Simulation summary

CdGa2Se4 (I-4), on the lattice of CdGa2S4 by HSE06@PBE -> calculated smallest direct gap 2.433 eV; vs lab value: unstrained CdGa2Se4 (I-4): smallest direct gap 2.43 eV (optical absorption)
Na paired with S in AlN by VASP (PBE+U) -> energy level above the valence-band maximum (VBM) 1.811 eV, log10(cp) -11.5 cm³/s, DLTS peak position 989 K, electron radiative capture coefficient 0.174 10⁻¹³ cm³/s